Simulation summary

According to r2SCAN, trigonal CrVZrN3 (P3m1) (biaxial ε∥ = +0.75%, (0001) plane) has an electronic density of states near the Fermi level (within about 0.2 eV) of 0.420 states/eV per atom, a DOS spin polarization near EF of 50.30 % and a maximum atom-resolved spin moment of 2.570 μB. At the HSE06 level, orthorhombic BaPtInSn2 (Imm2) shows an electronic density of states near the Fermi level (within about 0.2 eV) of 0.342 states/eV per atom, a shear modulus (VRH average) of 26.42 GPa, a Hill Young's modulus EH of 69.65 GPa, a νH of 0.318, a longitudinal sound velocity vl (polycrystalline) of 3.427 km/s and a transverse wave speed cT in a polycrystalline solid of 1.770 km/s. At the HSE06 level, monoclinic NbCr3C2N2 (C2/m) shows an electronic density of states near the Fermi level (within about 0.2 eV) of 0.243 states/eV per atom. At the LDA level, Mg2Ni3As (R-3m) shows an electronic density of states near the Fermi level (within about 0.2 eV) of 0.520 states/eV per atom. At the WC level, cubic Mn3Si (Pm-3n) (keeping the Mo3Si lattice) shows an electronic density of states near the Fermi level (within about 0.2 eV) of 1.832 states/eV per atom, a DOS spin polarization near EF of 44.24 % and a maximum atom-resolved spin moment of 1.829 μB. As measured, unstrained Mn3Si (D0_3, Fm-3m) has an ordered moment of 1.72 μB (for Mn, 4.2 K, C site). According to WC, perovskite-type LaRh3B has an electronic density of states near the Fermi level (within about 0.2 eV) of 0.730 states/eV per atom. According to r2SCAN+SOC, trigonal TaV2SiC4 (P3m1) (biaxial ε∥ = +1%, (10-10) plane) has an electronic density of states near the Fermi level (within about 0.2 eV) of 0.585 states/eV per atom, an E_strained − E_unstrained of 2.848 meV atom⁻¹ and an average in-plane stress (σxx + σyy)/2 (tensile > 0) of 3.787 GPa. At the HSE12s level, tetragonal NiPdZn2As2 (P-4m2) (+0.75% [100] uniaxial strain) shows an electronic density of states near the Fermi level (within about 0.2 eV) of 0.218 states/eV per atom, an E_strained − E_unstrained of 0.216 meV atom⁻¹ and an axial stress under uniaxial loading (tensile positive) of 0.652 GPa. At the LDA level, RuBi2 (Pnnm) shows an electronic density of states near the Fermi level (within about 0.2 eV) of 0.256 states/eV per atom and an E − E(C2/m) of -27.56 meV atom⁻¹. At the rVV10 level, tetragonal S (I4/mmm) shows an electronic density of states near the Fermi level (within about 0.2 eV) of 0.352 states/eV per atom and a mean magnitude of the group velocity on the Fermi surface of 8.195 10⁵ m/s. According to r2SCAN, rhombohedral ordered Sn0.5Si0.125Ge0.375 (R3m) (+1.5% [0001] uniaxial strain) has an electronic density of states near the Fermi level (within about 0.2 eV) of 0.107 states/eV per atom, an E_strained − E_unstrained of 1.905 meV atom⁻¹ and an axial stress under uniaxial loading (tensile positive) of 1.490 GPa. At the HISS+SOC level, WTe3 (Cmcm) (on the lattice of NbTe3) shows an electronic density of states near the Fermi level (within about 0.2 eV) of 0.352 states/eV per atom. At the AM05 level, tetragonal Zr4Pd5In (P4/mmm) (+2% [110] uniaxial strain) shows an electronic density of states near the Fermi level (within about 0.2 eV) of 0.967 states/eV per atom. According to BEEF-vdW, orthorhombic CdZnGe (Cmcm) (remark: doubtful: it relaxed to a cell whose proportions differ from the given one's by over 8%) has an electronic density of states near the Fermi level (within about 0.2 eV) of 0.322 states/eV per atom. According to rev-vdW-DF2, tetragonal Cu2NiSn (P4/mmm) (-1.5% [110] uniaxial strain) has an electronic density of states near the Fermi level (within about 0.2 eV) of 0.431 states/eV per atom and a mean magnitude of the group velocity on the Fermi surface of 7.199 10⁵ m/s. According to HSEsol, Pt5PbGe (P4/mmm) has an electronic density of states near the Fermi level (within about 0.2 eV) of 0.105 states/eV per atom, a shear modulus (VRH average) of 72.97 GPa, a Hill Young's modulus EH of 197.0 GPa, a C11 of 300.2 GPa, a C12 of 208.3 GPa and a C13 of 163.5 GPa. According to HSE06, cubic DyNi2Pb (Fm-3m) has an electronic density of states near the Fermi level (within about 0.2 eV) of 1.306 states/eV per atom, a DOS spin polarization near EF of -78.27 % and a maximum atom-resolved spin moment of 5.142 μB. According to HSE06, Zr2MoCu (Fm-3m) has an electronic density of states near the Fermi level (within about 0.2 eV) of 0.578 states/eV per atom and a mean magnitude of the group velocity on the Fermi surface of 4.844 10⁵ m/s. At the OFR2 level, ZnSnAs2 (R3m) shows an electronic density of states near the Fermi level (within about 0.2 eV) of 0.050 states/eV per atom. At the r2SCAN level, cubic Te (Pm-3m) shows an electronic density of states near the Fermi level (within about 0.2 eV) of 0.562 states/eV per atom and a mean magnitude of the group velocity on the Fermi surface of 15.66 10⁵ m/s. At the v2-sregTM level, hexagonal Hf4C2AsSe(11-20) surface (P-6m2) (6.8 Å thin film) shows an electronic density of states near the Fermi level (within about 0.2 eV) of 0.448 states/eV per atom. According to PBEsol, orthorhombic VRh (Cmmm) (biaxial ε∥ = +3%, (100) plane) has an electronic density of states near the Fermi level (within about 0.2 eV) of 0.775 states/eV per atom, a mean magnitude of the group velocity on the Fermi surface of 2.474 10⁵ m/s, an E_strained − E_unstrained of 23.12 meV atom⁻¹ and an average in-plane stress (σxx + σyy)/2 (tensile > 0) of 9.312 GPa. According to PBEsol, La2Pd2SnAs (P-6m2) has an electronic density of states near the Fermi level (within about 0.2 eV) of 0.500 states/eV per atom, a shear modulus (VRH average) of 32.75 GPa, a Hill Young's modulus EH of 87.51 GPa, a C11 of 165.0 GPa, a C12 of 104.7 GPa and a C13 of 59.32 GPa. At the TPSS level, tetragonal TaPt (P4/mmm) shows an electronic density of states near the Fermi level (within about 0.2 eV) of 0.569 states/eV per atom and a mean magnitude of the group velocity on the Fermi surface of 6.213 10⁵ m/s.